First-principles data

Ni2RhP (space group Cmcm) by r²SCAN => mean Bader basin volume V_Bader of Ni 10.0 Å3, mean Bader basin volume V_Bader of Rh 14.7 Å3, mean Bader basin volume V_Bader of P 11.4 Å3
LiBiSnCl6 (space group P-31c) by r2SCAN+rVV10 => mean Bader basin volume V_Bader of Li 3.7 Å3, mean Bader basin volume V_Bader of Bi 20.3 Å3, mean Bader basin volume V_Bader of Sn 22.4 Å3, mean Bader basin volume V_Bader of Cl 31.9 Å3
Tb2Ni2Sn (space group Immm) by r²SCAN => mean Bader basin volume V_Bader of Tb 17.8 Å3, mean Bader basin volume V_Bader of Ni 18.4 Å3, mean Bader basin volume V_Bader of Sn 26.8 Å3
Cu2Au (space group Pnma) by r²SCAN => mean Bader basin volume V_Bader of Cu 11.3 Å3, mean Bader basin volume V_Bader of Au 18.1 Å3
V2GaSn2 (space group Cmce) by r²SCAN => mean Bader basin volume V_Bader of V 12.4 Å3, mean Bader basin volume V_Bader of Ga 17.0 Å3, mean Bader basin volume V_Bader of Sn 23.6 Å3
SnHF3 (space group P21/c) by r2SCAN+rVV10 => mean Bader basin volume V_Bader of Sn 22.9 Å3, mean Bader basin volume V_Bader of H 0.9 Å3, mean Bader basin volume V_Bader of F 15.2 Å3
Rb2AgYbCl6 (space group Fm-3m) by r2SCAN+rVV10 => mean Bader basin volume V_Bader of Rb 30.3 Å3, mean Bader basin volume V_Bader of Ag 17.6 Å3, mean Bader basin volume V_Bader of Yb 13.5 Å3, mean Bader basin volume V_Bader of Cl 32.3 Å3
AgAu7In2Bi2 (space group C2/m) by r²SCAN => mean Bader basin volume V_Bader of Ag 15.5 Å3, mean Bader basin volume V_Bader of Au 21.9 Å3, mean Bader basin volume V_Bader of In 21.3 Å3, mean Bader basin volume V_Bader of Bi 27.2 Å3
SrCuGa3 (space group Cmcm) by r²SCAN => mean Bader basin volume V_Bader of Sr 18.6 Å3, mean Bader basin volume V_Bader of Cu 18.3 Å3, mean Bader basin volume V_Bader of Ga 20.4 Å3
Au3In2Sn2 (space group C2/m) by r²SCAN => mean Bader basin volume V_Bader of Au 25.2 Å3, mean Bader basin volume V_Bader of In 23.1 Å3, mean Bader basin volume V_Bader of Sn 22.8 Å3
AgMgSnSe4 (space group Imma) by r2SCAN+rVV10 => mean Bader basin volume V_Bader of Ag 20.5 Å3, mean Bader basin volume V_Bader of Mg 5.9 Å3, mean Bader basin volume V_Bader of Sn 17.3 Å3, mean Bader basin volume V_Bader of Se 30.7 Å3
Ba6Si5N2 (space group Pmmn) by r²SCAN => mean Bader basin volume V_Bader of Ba 29.7 Å3, mean Bader basin volume V_Bader of Si 30.9 Å3, mean Bader basin volume V_Bader of N 19.5 Å3
CPONCl2 (space group P21/c) by r2SCAN+rVV10 => mean Bader basin volume V_Bader of C 5.3 Å3, mean Bader basin volume V_Bader of P 15.1 Å3, mean Bader basin volume V_Bader of O 18.7 Å3, mean Bader basin volume V_Bader of N 17.8 Å3, mean Bader basin volume V_Bader of Cl 31.3 Å3
CsPb2PuO6 (space group R3) by r2SCAN+U => mean Bader basin volume V_Bader of Cs 35.8 Å3, mean Bader basin volume V_Bader of Pb 24.8 Å3, mean Bader basin volume V_Bader of Pu 13.0 Å3, mean Bader basin volume V_Bader of O 16.3 Å3
Mg4Pd5Sb4 (space group R3m) by r²SCAN => mean Bader basin volume V_Bader of Mg 6.2 Å3, mean Bader basin volume V_Bader of Pd 23.5 Å3, mean Bader basin volume V_Bader of Sb 28.3 Å3
edenharterite TlPbAs3S6 by r²SCAN => mean Bader basin volume V_Bader of Tl 31.5 Å3, mean Bader basin volume V_Bader of Pb 24.5 Å3, mean Bader basin volume V_Bader of As 19.7 Å3, mean Bader basin volume V_Bader of S 27.9 Å3